Simulation summary

DFT (r2SCAN) run on K2MgBrClI2 (space group Immm, No. 71) finished: CBM effective mass = 0.43 m_0
rVV10 run on C2H4As4 (space group Cc, No. 9) finished: CBM effective mass = 0.74 m_0
r2SCAN+rVV10 run on KScIn2Br6 (space group R-3, No. 148) finished: CBM effective mass = 3.50 m_0
r2SCAN+U run on CsMnZrF7 (space group Cmcm) finished: CBM effective mass = 15.00 m_0
GLLB-SC run on BeZnGe2As4 (space group I-4, No. 82) finished: CBM effective mass = 0.21 m_0
DFT (r2SCAN) run on strontium peroxide (space group I4/mmm, No. 139), at 9 GPa finished: CBM effective mass = 0.57 m_0
DFT (r2SCAN) run on Hf3Pt3As4 (space group I-43d, No. 220) finished: CBM effective mass = 0.57 m_0
r2SCAN+rVV10 run on YBiSe3 (space group P21/m, No. 11) finished: CBM effective mass = 0.76 m_0
DFT (r2SCAN) run on yttrium fluoride (space group P63/mmc, No. 194) finished: CBM effective mass = 3.20 m_0
DFT (r2SCAN) run on Li5CuSe3 (space group C2/c, No. 15) finished: CBM effective mass = 0.28 m_0
DFT (r2SCAN) run on LiAgPb2F6 (space group R-3, No. 148) finished: CBM effective mass = 0.92 m_0
DFT-PBEsol run on Rb2PbCl4 (space group C2/m) finished: CBM effective mass = 0.76 m_0
DFT (r2SCAN) run on Cs3B6H12Se4Br (space group P63mc, No. 186) finished: CBM effective mass = 2.10 m_0
hybrid DFT (HSE06) run on SrAl2S4 (space group I422) finished: CBM effective mass = 0.54 m_0
DFT (r2SCAN) run on gallium iodate (space group P63, No. 173) finished: CBM effective mass = 0.99 m_0
hybrid DFT (HSE06) run on ScGaO3 (space group R-3c, No. 167) finished: CBM effective mass = 1.36 m_0